Computed values

Compound  Symmetry  Method  Volume of the conventional unit cell (Z = 3) [Å³]
CO2  #181  PET-OMat-S (machine-learned potential)  74.50